Task: estimate the Boltzmann equation in the hybrid HSE06 result for gadolinium yttrium copper oxide (GdYCu2O4) in R-3m, #166 (temperature: 300).
Answer: mean width of the phonons, as a share of their frequency, at 300 K by the Boltzmann equation in HSE06 1.90 % and share of the lattice thermal conductivity that is tunnelling between modes at 300 K by the Boltzmann equation in HSE06 0.85 %

Task: estimate the Boltzmann equation in the hybrid HSE06 result for Fe2F7 in Imma (temperature: 300).
Answer: mean width of the phonons, as a share of their frequency, at 300 K by the Boltzmann equation in HSE06 10.35 %

Task: estimate the Boltzmann equation in the hybrid HSE06 result for potassium molybdenum oxide (K3MoO4) in P21/c, #14 (temperature: 300).
Answer: mean width of the phonons, as a share of their frequency, at 300 K by the Boltzmann equation in HSE06 8.66 %

Task: estimate the Boltzmann equation in the hybrid HSE06 result for magnesium vanadium oxide (MgVO3) in Cmcm, #63 (temperature: 300).
Answer: mean width of the phonons, as a share of their frequency, at 300 K by the Boltzmann equation in HSE06 1.51 % and share of the lattice thermal conductivity that is tunnelling between modes at 300 K by the Boltzmann equation in HSE06 2.14 %

Task: estimate the Boltzmann equation in the hybrid HSE06 result for gadolinium orthovanadate in I41/amd, #141.
Answer: mean width of the phonons, as a share of their frequency, at 300 K by the Boltzmann equation in HSE06 1.91 %